1. orthorhombic Ru3CdAl4 (Pmmm, No. 47): PET-MAD-S 1.6 (machine-learned potential) conventional cell volume (8 atoms) 113.5 Å³
2. cubic MgAl7 (Fm-3m, No. 225): LDA cell volume (32 atoms) 523.5 Å³
3. monoclinic NiP2: r²SCAN unit cell volume (Z = 4) 176.4 Å³
4. orthorhombic InSbPAs (Pmm2, No. 25): PBEsol (remark: doubtful: it relaxed to a cell whose proportions differ from the given one's by over 8%) volume of the unit cell (4 atoms) 88.96 Å³, volume per atom 22.24 Å³